DFT results

With HSE06, we obtain for LiSnI3 (space group Cmc21) a volume of the conventional unit cell of 840.0 Å³ and a number of atoms in the cell of 20.
With HISS, we obtain for monoclinic In3S2 (space group C2/m, #12) a volume of the conventional unit cell (Z = 2) of 246.1 Å³.
Calculations on MnP-type palladium monosilicide (space group Pnma, #62) with PET-OMat-S (machine-learned potential) yield a volume of the conventional unit cell of 120.4 Å³ and a number of formula units Z of 4.
Calculations on tetragonal RbIF4 (space group I4/mcm, #140) with r2SCAN+rVV10 yield a volume of the conventional unit cell of 487.9 Å³ and a number of formula units Z of 4.